First-principles data

## CrLaN2 in P3_121, no. 152
PBEsol+DMFT results
electronic heat capacity coefficient γ: 9.720 mJ/(mol K²)

## TiW2Se4Te2 in P3m1
PBEsol+DMFT results
electronic heat capacity coefficient γ: 9.990 mJ/(mol K²)

## CrRu2 in C2/m, no. 12
r²SCAN results
energy above hull: 77 meV/atom
cohesive energy: 5.28 eV/atom
states at Fermi level: 0.76 per eV per atom
unenhanced Sommerfeld coefficient: 5.40 mJ/(mol K²)
density: 10.53 g/cm³

## LaMg3N3 in C2/m, no. 12
PET-MAD, harmonic, on a structure that the potential relaxed and DFT didn't results
ratio of the lowest phonon gap's upper edge to its lower (1 if there is no gap) by a learned potential: 1
zero-point energy by a learned potential: 63.7 meV per atom
vibrational entropy at 298 K by a learned potential: 133.0 J/(mol K)

## GaHfIrRu in F-43m, no. 216
PET-OMAD-S (machine-learned potential) results
lowest optical phonon at the zone centre (negative if imaginary): 167.1 cm⁻¹
mean linear thermal expansion coefficient at 300 K: 7.387 10⁻⁶/K
mean Grüneisen parameter at 300 K: 1.861
heat capacity at constant pressure at 300 K: 95.88 J/(mol K)
entropy at 298.15 K: 132.44 J/(mol K)

## BaIrGa3 in Pm-3m
r²SCAN results
energy above hull: 60 meV/atom
cohesive energy: 4.07 eV/atom
states at Fermi level: 0.27 per eV per atom
unenhanced Sommerfeld coefficient: 3.15 mJ/(mol K²)
density: 7.85 g/cm³
formation energy with spin-orbit coupling: -0.528 eV/atom

## CsCl-type RhIn in Pm-3m, -2% biaxial strain in the (001) plane
PBEsol+DMFT results
electronic heat capacity coefficient γ: 1.714 mJ/(mol K²)

## YCo2Al2B in P4/mmm
r²SCAN results
energy above hull: 71 meV/atom
cohesive energy: 4.96 eV/atom
states at Fermi level: 0.40 per eV per atom
unenhanced Sommerfeld coefficient: 5.58 mJ/(mol K²)
density: 5.33 g/cm³

## Cr2RhTe6 in P-31m, no. 162
r2SCAN+rVV10 results
energy above hull: 54 meV/atom
cohesive energy: 3.52 eV/atom
states at Fermi level: 0.48 per eV per atom
unenhanced Sommerfeld coefficient: 10.26 mJ/(mol K²)
density: 7.05 g/cm³
formation energy with spin-orbit coupling: -0.372 eV/atom

## cesium neodymium tetraphosphate (CsNdP4O12) in P2_1, no. 4
r²SCAN results
isochoric heat capacity (50 K): 70 J/(mol K)
isochoric heat capacity (100 K): 139 J/(mol K)
isochoric heat capacity (200 K): 230 J/(mol K)
isochoric heat capacity (298 K): 292 J/(mol K)
isochoric heat capacity (600 K): 383 J/(mol K)
isochoric heat capacity (1000 K): 421 J/(mol K)

## Hf2MoAg in Fm-3m
PET-OMAD-S (machine-learned potential) results
lowest optical phonon at the zone centre (negative if imaginary): 137.5 cm⁻¹
mean linear thermal expansion coefficient at 300 K: 8.976 10⁻⁶/K
mean Grüneisen parameter at 300 K: 1.823
heat capacity at constant pressure at 300 K: 97.84 J/(mol K)
entropy at 298.15 K: 154.80 J/(mol K)

## BaGd2O5Zn in Pnma, no. 62
r²SCAN results
isochoric heat capacity (50 K): 43.2 J/(mol K)
isochoric heat capacity (100 K): 99.0 J/(mol K)
isochoric heat capacity (200 K): 163.8 J/(mol K)
isochoric heat capacity (298 K): 191.7 J/(mol K)
isochoric heat capacity (600 K): 215.1 J/(mol K)
isochoric heat capacity (1000 K): 221.4 J/(mol K)